Simulation summary

crystal  space group  theory  result
PuLa2Rb3Se6  C2/m  r2SCAN+rVV10  magnetic moment on the plutonium atom 4.84 μB
TlPdPu2S4  Cmcm  DFT (r2SCAN)  magnetic moment on the palladium atom -0.32 μB; magnetic moment on the plutonium atom 4.59 μB